Simulation summary

| Crystal | Space group | Method | Remark | Result |
|---|---|---|---|---|
| Hg2(SO4)F2 | C2/c | HSE06+D3 | - | cell volume V 439.9 Å³; number of atoms in the cell 36; volume per atom 12.22 Å³ |
| orthorhombic iron nickel zinc boride (Fe4NiZnB4) | Pmm2 | DFT-r2SCAN | - | cell volume V 88.90 Å³; number of atoms in the cell 10 |
| monoclinic GaAl3P3Sb | Cm | r2SCAN+SOC | - | cell volume V 360.1 Å³; number of formula units Z 2; volume per atom 22.51 Å³ |
| hexagonal zinc sulphide | P63/mmc | DFT-r2SCAN | - | cell volume V 65.53 Å³; number of atoms in the cell 4 |
| hexagonal tantalum sulfide (Ta5S8) | P63/mmc | DFT-r2SCAN | - | cell volume V 479.4 Å³; number of formula units Z 2; volume per atom 18.44 Å³ |
| rhombohedral ordered Hf0.8Ti0.2C | R-3m | vdW-DF3-opt1 | - | cell volume V (hexagonal axes, 30 atoms) 356.7 Å³ |
| hexagonal titanium mononitride | P-6m2 | r2SCAN+rVV10 | - | cell volume V (Z = 1) 19.43 Å³ |
| Zn2FeScO5 | Pc | r2SCAN+U | - | cell volume V (72 atoms) 833.0 Å³; volume per atom 11.57 Å³ |
| trigonal Sc3SeI4Br3 | P3m1 | r2SCAN+rVV10 | - | cell volume V 361.8 Å³; number of atoms in the cell 11; volume per atom 32.89 Å³ |
| tetragonal tin(IV) sulfide | I-42d | SevenNet-0 (machine-learned potential) | - | cell volume V 368.0 Å³; number of formula units Z 4 |
| Y2ScZrO5N | P-6m2 | DFT-r2SCAN | - | cell volume V 137.9 Å³; number of formula units Z 1; volume per atom 13.79 Å³ |
| monoclinic SnCSi10 | Cm | DFT-r2SCAN | - | cell volume V (24 atoms) 462.7 Å³; volume per atom 19.28 Å³ |
| trigonal calcium zinc sulfide (CaZn3S4) | P3m1 | DFT (LDA) | - | cell volume V 165.6 Å³; number of atoms in the cell 8; volume per atom 20.70 Å³ |
| tetragonal barium iron zirconium oxide (BaFe2ZrO6) | P4/mmm | DFT-r2SCAN | doubtful | cell volume V (10 atoms) 113.5 Å³; volume per atom 11.35 Å³ |
| CsAuF6 | F-43m | DFT-r2SCAN | - | cell volume V (32 atoms) 757.8 Å³ |
| Tl3BO3 | P63/m | DFT-r2SCAN | - | cell volume V 281.0 Å³; number of formula units Z 2 |
| triclinic silver gold selenide (Ag3AuSe6) | P-1 | DFT-PBEsol | - | cell volume V 218.4 Å³; number of atoms in the cell 10; volume per atom 21.84 Å³ |
| aluminum antimonide | - | vdW-DF2 | - | cell volume V (Z = 4) 262.3 Å³; volume per atom 32.78 Å³ |
| monoclinic strontium lanthanum oxide (Sr2La6O11) | C2/m | DFT-r2SCAN | - | cell volume V 667.3 Å³; number of formula units Z 2 |
| cubic sodium silver selenide (NaAgSe) | F-43m | WC | - | cell volume V 268.6 Å³; number of formula units Z 4 |
| La4Pd3Sn | Pmm2 | BEEF-vdW | - | cell volume V 225.6 Å³; number of atoms in the cell 8; volume per atom 28.20 Å³ |
| tetragonal strontium magnesium oxide (SrMgO2) | P4/nmm | optB88-vdW | - | cell volume V (Z = 2) 110.5 Å³ |
| rhombohedral tin germanide (SnGe3) | R3m | GFN1-xTB (tight binding) | - | cell volume V (hexagonal axes) 630.1 Å³; number of formula units Z 6; volume per atom 26.26 Å³ |
| cubic Li8S3O | Pm-3m | DFT-PBEsol | - | cell volume V (Z = 1) 158.1 Å³; volume per atom 13.18 Å³ |
| tetragonal ruthenium(VIII) oxide | I-42m | PET-OMat-S+D3(BJ) (machine-learned potential) | - | cell volume V 158.1 Å³; number of atoms in the cell 10; volume per atom 15.81 Å³ |
| CrFe4Pt | F-43m | PET-OMat-S (machine-learned potential) | - | cell volume V 299.4 Å³; number of formula units Z 4 |
| triclinic lanthanum yttrium scandium oxide (LaY5Sc2O12) | P1 | DFT-HSE06 | - | cell volume V (Z = 1) 287.8 Å³ |
| tetragonal LiBa2NS | P4/mmm | DFT-r2SCAN | - | cell volume V (5 atoms) 120.2 Å³; volume per atom 24.04 Å³ |
| Hf5C4O | R-3m | r2SCAN+D3(BJ)-ATM | - | cell volume V (hexagonal axes, 30 atoms) 370.1 Å³ |
| trigonal V4Sn2CN | P-3m1 | DFT-r2SCAN | - | cell volume V (Z = 1) 109.1 Å³ |
| MoP | P-6m2 | SevenNet-l3i5 (machine-learned potential) | - | cell volume V (Z = 1) 29.20 Å³; volume per atom 14.60 Å³ |
| rhombohedral hafnium niobium carbide (HfNb2C2) | R-3m | DFT-r2SCAN | - | cell volume V (hexagonal axes, Z = 3) 201.8 Å³; volume per atom 13.45 Å³ |